Computed values

When hexagonal Ti4InAsN2 in P-6m2 is calculated with DFT (r2SCAN), the In-site V_zz is -23.9 ×10²¹ V/m², the asymmetry parameter of the electric field gradient at In is 0.00, the In quadrupolar coupling constant C_Q (absolute value) is 446 MHz, the highest nuclear quadrupole resonance frequency of indium is 74.4 MHz, the As-site V_zz is -8.36 ×10²¹ V/m² and the asymmetry parameter of the electric field gradient at As is 0.00. When cubic Cs2GaVCl6 in Fm-3m is calculated with r²SCAN+U+rVV10 shifted to the HSE06 gap, the long-wavelength refractive index is 1.96, the high-frequency dielectric constant is 3.86, the optical constant n at 589 nm is 2.08, the energy at which direct absorption first reaches 1 per micrometre is 3.29 eV, the calculated E_onset − E_g is 1.25 eV and the energy at which direct absorption first reaches 10 per micrometre is 3.44 eV. We ran DFT (r2SCAN) on monoclinic FeNiGe in P21/m and found that its magnetisation μ_0M is 0.86 T and its spin polarization at E_F is -28 %. We ran DFT (r2SCAN) on triclinic Ac2CuOsO8 in P-1 and found that its magnitude of m_s(Cu) with SOC is 0.35 Bohr magnetons. When monoclinic Cu4SnSiTe6 in Cm is calculated with DFT (r2SCAN), the enthalpy of formation is -0.14 eV per atom. When monoclinic HfZr2O6 in Cm is calculated with DFT-PBEsol, the lowest q = 0 optical phonon frequency ν_opt (minus sign if imaginary) is 98.71 cm⁻¹, the average high-frequency dielectric constant is 4.595 and the long-wavelength refractive index n_∞ averaged over polarisation directions is 2.144. We ran DFT (LDA) on monoclinic NaHSe in P21/m and found that its enthalpy of formation is -0.62 eV per atom. As measured, NaHSe (II, R-3m) has a formation enthalpy of -27.8 kcal/mol. When C7H11N3O in P21/m is calculated with r²SCAN+rVV10, the avg. Bader charge (C) is 0.62 e, the avg. Bader charge (H) is 0.10 e, the avg. Bader charge (O) is -1.30 e and the avg. Bader charge (N) is -1.38 e. We ran r²SCAN+U on monoclinic Li4MnGeO6 in C2 and found that its elastic shear modulus is 90 GPa and its Young modulus is 217 GPa. We ran r²SCAN with HSE06 band edges on F_O in triclinic BiZn2VO6 in P-1 (Wyckoff 2i, x = 0.36, y = 0.19, z = 0.49, growth conditions giving the defect its lowest formation energy) (remark: further charges may be stable) and found that its formation energy (E_F = E_g/2) is -0.11 eV. When KLiBeH4 in P21/m is calculated with r²SCAN shifted to the HSE06 gap, the energy at which direct absorption first reaches 1 per micrometre is 6.21 eV, the calculated E_onset − E_g is 0.02 eV, the energy at which direct absorption first reaches 10 per micrometre is 6.34 eV, the direct absorption coefficient at 589 nm is 0.00 per μm and the photovoltaic efficiency limit of a 0.5 μm film from direct optical transitions is 0.0 %. We ran r²SCAN+rVV10 on tetragonal CsAuI2Cl in I4/mmm and found that its enthalpy of formation is -0.98 eV per atom.